According to GAM, YPd2Ge2 [I4/mmm] has a lowest Γ-point phonon frequency excluding acoustic modes (imaginary reported as negative) of 102.0 cm-1. According to PET-OMAD-S (machine-learned potential), Hg₂Zn₅S₄Se₃ [R3m] has a lowest Γ-point phonon frequency excluding acoustic modes (imaginary reported as negative) of 20.96 cm-1. According to BLYP, Rb3BrI2 [P-3m1] has a lowest Γ-point phonon frequency excluding acoustic modes (imaginary reported as negative) of 36.12 cm-1. According to DFT (PBEsol), Ag₂CaPbCl₆ [R3] has a lowest Γ-point phonon frequency excluding acoustic modes (imaginary reported as negative) of 40.73 cm-1, an orientationally averaged electronic relative permittivity εr,∞ of 4.046, a directionally averaged long-wavelength refractive index of 2.011 and an extraordinary minus ordinary refractive index of -0.019. According to vdW-DF2, gallium antimonide (shear strain of +4.5% between the [110] and [001] directions) has a lowest Γ-point phonon frequency excluding acoustic modes (imaginary reported as negative) of 179.6 cm-1. At the DFT (PBEsol) level, InGa3P2Sb2 [P3m1] (-1.5% biaxial strain in the (0001) plane) shows a lowest Γ-point phonon frequency excluding acoustic modes (imaginary reported as negative) of 35.44 cm-1. At the DFT (r2SCAN) level, CdSnBr₆ [R3̄] shows a lowest Γ-point phonon frequency excluding acoustic modes (imaginary reported as negative) of 44.86 cm-1, an orientationally averaged electronic relative permittivity εr,∞ of 4.800 and a directionally averaged long-wavelength refractive index of 2.191. At the DFT (PBEsol) level, GaAl₅Sb₃As₃ [P3m1] shows a lowest Γ-point phonon frequency excluding acoustic modes (imaginary reported as negative) of 33.68 cm-1, an average lattice thermal conductivity at room temperature of 21.67 W/m-K, a κL perpendicular to c at room temperature of 25.48 W/m-K and an average κL at room temperature (isotopically pure) of 21.95 W/m-K. According to DFT (PBEsol), NbCo₂Ni [P4/mmm] has a lowest Γ-point phonon frequency excluding acoustic modes (imaginary reported as negative) of 177.8 cm-1. At the DFT (r2SCAN) level, Cr₂MoRh₉ [P3̄m1] shows a lowest Γ-point phonon frequency excluding acoustic modes (imaginary reported as negative) of 109.7 cm-1. At the DFT (PBEsol) level, AuPd₂Al₄ [Cmmm] shows a lowest Γ-point phonon frequency excluding acoustic modes (imaginary reported as negative) of 80.94 cm-1, an electron-phonon coupling constant λ of 0.425 and a mean free path of electrons at room temperature of 12.54 nm. At the hybrid DFT (HSE06) level, MoPt2-type WPt₂ (at 12 gigapascals) shows a lowest Γ-point phonon frequency excluding acoustic modes (imaginary reported as negative) of 122.6 cm-1. According to r2SCAN+D3(BJ), Hf₂PtSe₃STe₂ [Cm] ((001)-plane biaxial strain: +2%) has a lowest Γ-point phonon frequency excluding acoustic modes (imaginary reported as negative) of 47.69 cm-1. At the PET-OMAD-S (machine-learned potential) level, LaRu₂Ge₂ [I4/mmm] shows a lowest Γ-point phonon frequency excluding acoustic modes (imaginary reported as negative) of 82.08 cm-1. According to PET-OMat-S (machine-learned potential), Ta₃Zn [Pm3̄n] has a lowest Γ-point phonon frequency excluding acoustic modes (imaginary reported as negative) of 51.57 cm-1. According to PET-OMAD-S (machine-learned potential), RbLuO2 [P63/mmc] has a lowest Γ-point phonon frequency excluding acoustic modes (imaginary reported as negative) of 51.27 cm-1.